Compound & Space group & Method & Remark & Highest phonon frequency [cm-1] \\
\hline
Ba₂Si & Pnma & DFT-r2SCAN & may be too low, without LO-TO splitting & 227 \\